Simulation summary

| formula | symmetry | method | result |
|---|---|---|---|
| ordered Sr$_{0.5}$Ca$_{0.5}$Ga | Amm2 | DFT (r2SCAN) | C$_{11}$ 92.6 GPa; C$_{12}$ 18.0 GPa; C$_{13}$ 18.8 GPa; C$_{22}$ 49.5 GPa; C$_{23}$ 29.5 GPa; C$_{33}$ 47.5 GPa |
| Sr3RuN3 | Cmcm | DFT (r2SCAN) | per-atom electron population of the occupied Ru(4d) states 6.5; mean energy of the filled ruthenium 4d states measured from the valence band edge -3.72 eV; per-atom electron population of the occupied N(2p) states 4.4; mean energy of the filled nitrogen 2p states measured from the valence band edge -3.63 eV |